First-principles data

formula  space group  system  method  τ_4ph⁻¹/τ_tot⁻¹ for heat-carrying phonons at T = 300 K (HSE06, Boltzmann equation) [%]  phonon mean free path at 50% cumulative lattice thermal conductivity at 300 K (BTE, HSE06) [nm]
delafossite CuCrO₂  -  temperature: 300, grain: 20  HSE06  9.6  229.4
monoclinic HfV₃O₈  Pc, monoclinic  temperature: 300  HSE06  5.2  27.6